Computed values

intermetallic MnRhPtCu in F4̄3m by r2SCAN + SOC => orbital moments (spins along [110], Cu) 0.004 μB
nickel cobalt selenide Ni₅CoSe₈ in F4̄3m by r²SCAN => states at the Fermi level per eV per atom of its element (Ni 3d) 0.39, states at the Fermi level per eV per atom of its element (Co 3d) 0.63, states at the Fermi level per eV per atom of its element (Se 4p) 0.36
cesium rubidium bismuth bromide CsRb₂Bi₂Br₉ in P3̄m1 by r2SCAN+rVV10 shifted to the HSE06 gap => onset of direct absorption at 1 per μm 3.16 eV, calculated onset above band gap 0.06 eV, onset of direct absorption at 10 per μm 3.49 eV, direct absorption at 589 nm 0.00 per μm, efficiency of an ideal solar cell 0.5 μm thick by direct absorption 2.9 %
Ag2HfSO6 in R3 by SevenNet-l3i5 (machine-learned potential) => volume 13.2 Å³/atom